First-principles data

Compound; Space group; System; Functional; Result
Cu2Au8Ga; C2/m; -; r2SCAN; "intraband plasma frequency 6.88 eV; √⟨v_F²⟩ 10.4 ×10⁵ m/s; resistivity–mean free path product (ρλ) 11.2 ×10⁻¹⁶ Ω m²; smallest principal plasma frequency 6.72 eV; largest principal plasma frequency 7.00 eV; product of resistivity and electron mean free path along the most favourable axis 10.6 ×10⁻¹⁶ Ω m²"
Ti6RuZn5; Cmmm; -; r2SCAN; "titanium 3d occupation number per atom 3.1; DOS-weighted average of E − E_F over occupied Ti 3d states -1.67 eV; ruthenium 4d occupation number per atom 7.4; DOS-weighted average of E − E_F over occupied Ru 4d states -3.01 eV; zinc 3d occupation number per atom 9.9; DOS-weighted average of E − E_F over occupied Zn 3d states -7.43 eV"
VFe4Ga; C2/m; -; r2SCAN; density of states at the Fermi level 0.59 per eV per atom
delafossite RhAgO₂(011̄2) surface; R3̄m; O termination above AgRh, from the bulk band edges; r2SCAN; valence band maximum below the vacuum level 5.0 eV
SnPtMg₄; C2/c; -; r2SCAN; "interband imaginary permittivity ε″ at 3 eV 12; interband imaginary permittivity ε″ at 5 eV 3.3"
Sn₂Ca₂BaO₇; Cmc2₁; -; r2SCAN; formation energy -2.6 eV atom⁻¹
GaAs; -; Te–vacancy defect pair (Te_As–V_Ga); r2SCAN; ΔE relative to the closest pair (lowest found, q = -2, d = 4.7 Å) 0.64 eV
Zr2MnCu; P4/mmm; -; r2SCAN; magnetization M 0.5 μ_B/atom
Hf3NbFe8; R3m; -; r2SCAN; atomic volume 14 Å³ per atom
BiAg₅Se₄; C2/m; -; r2SCAN shifted to the HSE06 gap; "calculated energy difference ΔE (absorption onset minus band gap) 0.80 eV; E_onset (direct absorption, α = 10/μm) 1.47 eV; direct-transition absorption coefficient α(589 nm) 29 per μm; η_max of an ideal 0.5 μm thick solar cell (direct transitions only) 5.5 %"
Sr2Rh3ZnSn4; P-4m2; -; r2SCAN; "partial DOS of Sr 4d states at E_F per eV and Sr atom 0.55; partial DOS of Rh 4d states at E_F per eV and Rh atom 0.74; partial DOS of Zn 3d states at E_F per eV and Zn atom 0.014; partial DOS of Sn 5s states at E_F per eV and Sn atom 0.050; partial DOS of Sn 5p states at E_F per eV and Sn atom 0.56"
Ni₃Pd₂PtFe₄; P4mm; -; r2SCAN; compression modulus 194 GPa